Calculated properties

With r2SCAN, we obtain for Pd₂CuAs in Fm-3m, no. 225 a cell volume V of 229.7 Å³, a number of atoms in the cell of 16 and a volume per atom of 14.36 Å³. With r2SCAN, we obtain for La₂Ir₂In in P4/mbm, no. 127 a unit-cell volume (Z = 2) of 238.1 Å³. With r2SCAN, we obtain for K3PaSi2O8 in P-3m1 a cell volume V of 226.4 Å³ and a number of formula units Z of 1. Calculations on Mg6AgAu5 in Cmmm with r2SCAN yield a cell volume (24 atoms) of 421.4 Å³.